Computed values

| Crystal | Space group | Method | Calculated total gap width in the non-metallic spin channel [eV] |
|---|---|---|---|
| Fr4 O17 Pa3 Si4 | C2/m | r2SCAN | 3.73 |
| CmTiO₄ | P2/c | r2SCAN | 3.64 |
| Cr2 Li3 Pa1 Te6 | C2/m | r²SCAN+rVV10 | 1.74 |
| Ca1 Cs2 F6 Rb1 | Fm3̄m | r2SCAN | 7.64 |